First-principles data

We ran r²SCAN+rVV10 on BaAsF in Cmcm and found that its unit-cell volume is 283.3 Å³ and its number of atoms in the cell is 12.
We ran LAK on hexagonal PbPt in #194 and found that its unit cell volume (4 atoms) is 97.23 Å³.
When tetragonal GeO8Ti3 in #115 is calculated with r²SCAN, the cell volume V is 134.5 Å³, the number of formula units Z is 1 and the volume per atom is 11.21 Å³.
We ran HSE on trigonal Al2C3Ta in #164 and found that its conventional cell volume is 61.33 Å³ and its number of formula units Z is 1.
We ran PBE+D3(BJ) on Sn2SSe2Te in P3m1 and found that its cell volume V is 153.8 Å³, its number of atoms in the cell is 6 and its volume per atom is 25.63 Å³.
We ran SevenNet-l3i5 (machine-learned potential) on trigonal Cr2GaInO8 in #164 and found that its unit-cell volume (12 atoms) is 189.1 Å³.
We ran r²SCAN on monoclinic tripotassium hydrogen diselenate in #12 and found that its volume of the unit cell (28 atoms) is 431.5 Å³.
We ran r²SCAN+D3(BJ) on monoclinic Cl3H3S3TiZr2 in #8 and found that its unit-cell volume is 387.9 Å³ and its number of atoms in the cell is 24.
When trigonal HgS2Zn in #156 is calculated with GGA-PBEsol, the conventional cell volume is 88.80 Å³, the number of formula units Z is 1 and the volume per atom is 22.20 Å³.
When CaAmO(BO3) in Pnma is calculated with r²SCAN, the conventional cell volume is 384.2 Å³, the number of atoms in the cell is 28 and the volume per atom is 13.72 Å³.
When cubic dimagnesium carbide in #225 is calculated with GGA-PBEsol, the unit cell volume is 159.4 Å³, the number of formula units Z is 4 and the volume per atom is 13.28 Å³.
When tetragonal HfSn2Te8Zr in #119 is calculated with rev-vdW-DF2, the unit cell volume is 865.1 Å³ and the number of atoms in the cell is 24.
We ran r²SCAN on orthorhombic Au5Ca2Zn5 in #47 and found that its volume of the conventional unit cell is 224.0 Å³ and its number of formula units Z is 1.
When orthorhombic NbW in #65 is calculated with r²SCAN, the volume of the unit cell (4 atoms) is 67.00 Å³.
We ran GGA-PBE on B1 cadmium telluride and found that its unit-cell volume (Z = 4) is 230.1 Å³.
We ran N12 on trigonal Ca3Se2Te in #164 and found that its unit cell volume (Z = 1) is 163.1 Å³ and its volume per atom is 27.18 Å³.
When tetragonal CuMn3Se4 in #121 is calculated with r²SCAN+rVV10, the unit cell volume (Z = 2) is 370.2 Å³.
When trigonal Hg5Te6Zn in #157 is calculated with Stillinger-Weber (force field), the volume of the conventional unit cell is 393.1 Å³ and the number of formula units Z is 1.
When tetragonal Pt2ScSn in #123 is calculated with GGA-PBEsol, the cell volume V is 69.86 Å³ and the number of formula units Z is 1.
We ran r²SCAN on monoclinic Pt3SiY2 in #14 and found that its unit-cell volume (Z = 4) is 464.6 Å³ and its volume per atom is 19.36 Å³.
When CsRbSc2Se4 in C2/m is calculated with GGA-PBE, the unit cell volume is 463.9 Å³ and the number of atoms in the cell is 16.
When wurtzite cadmium sulphide in #186 is calculated with GGA-PBEsol, the volume of the conventional unit cell (Z = 2) is 99.33 Å³.
We ran PBE0 on monoclinic Ag2GeIn2Se6 in #9 and found that its unit cell volume is 1198 Å³ and its number of formula units Z is 4.
When orthorhombic Ag2AuGa in #62 is calculated with r²SCAN, the unit-cell volume is 282.2 Å³ and the number of atoms in the cell is 16.